DFT results

* CeAc2PaN4 (cerium actinium protactinium nitride) (space group P2/m, monoclinic): DFT (r2SCAN) closest Pa–N contact distance 2.33 Å, closest Ce–N contact distance 2.52 Å, closest Ac–N contact distance 2.74 Å
* MgSiP2 (space group Pna21): DFT (r2SCAN) shear modulus 37.2 GPa, E 96.4 GPa, negative ratio of transverse to axial strain 0.30, mass density 2.26 g/cm3, K 78.2 GPa, universal anisotropy index A^U 0.26; vs measured: MgSiP2 (chalcopyrite, I-42d): density 2.3 g/cm³ (298 K, X-ray)